## cubic Ba₂CdH₆ [#225], at the lattice parameters of Ba₂MgH₆
DD-RSH-CAM results
calculated energy band gap: 3.04 eV

## Fe15GaAl4 [P4/mmm]
r²SCAN results
Al 3p orbital occupancy per atom: 2.6
centroid of the occupied Al 3p PDOS (EF = 0): -3.95 eV